Computed values

Within PBEsol+DMFT, Al2Co (Fm-3m, #225) is found to have a coefficient of the T-linear term in the electronic heat capacity of 5.580 mJ/(mol K²).